Computed values

HP2O2F3 (space group No. 2) by r²SCAN+D4 → total spin moment per formula unit 0.00 μB
Ba2Pd3 (space group No. 64) by r²SCAN → total spin moment per formula unit 0.00 μB
Co2PtNi3 (space group No. 156) by PBEsol (remark: another spin order may be lower) → total spin moment per formula unit 5.70 μB
MnCo2AuN (space group No. 123) by PBEsol+SOC → total spin moment per formula unit 6.03 μB